Computed values

We ran r2SCAN meta-GGA on intermetallic MgTiCu₄In₂ (space group No. 123) and found that its plasma frequency is 3.00 eV, its √⟨v_F²⟩ is 5.39 ×10⁵ m/s, its electrical resistivity times electron MFP is 32.1 ×10⁻¹⁶ Ω m², its plasma frequency along the direction where it is lowest is 2.80 eV, its maximum plasma frequency is 3.10 eV and its best-axis ρλ is 31.3 ×10⁻¹⁶ Ω m².